First-principles data

When diamond cubic Si (space group Fd-3m) is calculated with r²SCAN, the unit cell volume is 161.8 Å³ and the number of atoms in the cell is 8.
We ran SevenNet-l3i5 (machine-learned potential) on Ir2CaSiGe (space group I4mm) and found that its unit cell volume (10 atoms) is 177.9 Å³.
We ran r2SCAN+rVV10 on C6H20Cl4N4 (space group C2/m) and found that its unit cell volume (Z = 2) is 613.4 Å³.
We ran PBE+U on GdSmSe3 (space group Pnma) and found that its unit cell volume is 517.8 Å³, its number of atoms in the cell is 20 and its volume per atom is 25.89 Å³.
When CsLaHgTe3 (space group Cmcm) is calculated with r²SCAN, the unit cell volume is 972.5 Å³, the number of formula units Z is 4 and the volume per atom is 40.52 Å³.
We ran r²SCAN on CDO-type zeolite SiO2 (space group Cmcm) and found that its unit cell volume (108 atoms) is 1987 Å³ and its volume per atom is 18.40 Å³.
When InIr2Mg (space group P4/mmm) is calculated with rMS-RPBEl, the unit cell volume (Z = 1) is 63.18 Å³.
When fluorite-type Al2Pt is calculated with MEAM (force field), the unit cell volume (Z = 4) is 211.4 Å³.
We ran r²SCAN on Y5Si2As2 (space group Cmce) and found that its unit cell volume is 848.9 Å³ and its number of formula units Z is 4.
We ran GGA-PBEsol on Ir3Sn4 (space group R-3m) and found that its unit cell volume (hexagonal axes, 21 atoms) is 422.3 Å³ and its volume per atom is 20.11 Å³.
When IrCo7 (space group Fm-3m) is calculated with r2SCAN+rVV10, the unit cell volume is 364.3 Å³ and the number of formula units Z is 4.
When La8Hf15CoIr16 (space group P-4m2) is calculated with r²SCAN, the unit cell volume is 886.0 Å³ and the number of formula units Z is 1.
We ran GGA-PBEsol on Mo3In (space group Fm-3m) and found that its unit cell volume is 262.2 Å³, its number of formula units Z is 4 and its volume per atom is 16.39 Å³.
When Zn5S2Te3 (space group Imm2) is calculated with N12, the unit cell volume is 485.9 Å³ and the number of formula units Z is 2.
When post-perovskite SnCaO3 is calculated with r²SCAN, the unit cell volume (Z = 4) is 243.6 Å³.
When In2Bi5O12 (space group C2/m) is calculated with r2SCAN+rVV10, the unit cell volume (38 atoms) is 543.8 Å³ and the volume per atom is 14.31 Å³.